r2SCAN run on BF₆HgLi (space group P1) finished: volume of the unit cell = 125.4 Å³, number of atoms in the cell = 9, volume per atom = 13.93 Å³
PET-OMat-S (machine-learned potential) run on Au₂HfTi (space group C2/m) finished: conventional cell volume = 293.6 Å³, number of formula units Z = 4, volume per atom = 18.35 Å³
MACE-MPA-0+D3(BJ) (machine-learned potential) run on Ga₂In₂STe₃ (space group R3m) finished: volume of the unit cell (hexagonal axes) = 705.7 Å³, number of atoms in the cell = 24
PBEsol run on CdIn4As4S (space group R3m) finished: volume of the conventional unit cell (hexagonal axes, Z = 3) = 828.9 Å³
PET-OMat-S (machine-learned potential) run on BiIn₄P₂Sb (space group P3m1) finished: unit-cell volume (8 atoms) = 257.3 Å³, volume per atom = 32.17 Å³
r2SCAN run on LaMg₅Sr₄ (space group P4/mmm) finished: cell volume (Z = 1) = 357.2 Å³, volume per atom = 35.72 Å³
r²SCAN+rVV10 run on Hf₂Sn (space group Cmmm) finished: cell volume (12 atoms) = 255.1 Å³
r²SCAN+U+rVV10 run on Cr4O5F2 (space group C2221) finished: unit cell volume (132 atoms) = 1345 Å³, volume per atom = 10.19 Å³
r²SCAN+rVV10 run on AlBe₂Ir (space group Fm3̄m) finished: unit cell volume = 174.4 Å³, number of atoms in the cell = 16
r2SCAN run on AlLaO₆Te (space group P312) finished: unit cell volume (9 atoms) = 116.6 Å³
MACE-MPA-0 (machine-learned potential) run on SiS₂ (silicon(IV) sulfide) (space group P3₂21) finished: cell volume (Z = 3) = 203.1 Å³
HSE06 run on BaYNiO4 (space group Pnma) finished: unit cell volume = 361.2 Å³, number of formula units Z = 4
PBEsol run on Mg₂OS₃Sn (space group Cm) finished: cell volume V = 298.3 Å³, number of atoms in the cell = 14, volume per atom = 21.31 Å³
LDA run on SiW (space group Cmmm) finished: unit cell volume = 55.96 Å³, number of formula units Z = 2
HSE06+D3(BJ) run on S₇Se₃Sn₃V₂ (space group P3m1) finished: cell volume V = 310.5 Å³, number of atoms in the cell = 15, volume per atom = 20.70 Å³
PBEsol run on Ir₃Rh (space group P6̄m2) finished: unit-cell volume (Z = 1) = 55.89 Å³